{"compound": "BaIr2Cu", "space_group": "R3m", "system": "-1.2% biaxial strain in the (0001) plane", "method": "r2SCAN meta-GGA", "softest optical mode frequency at q = 0 (negative if unstable) [cm⁻¹]": 51.76}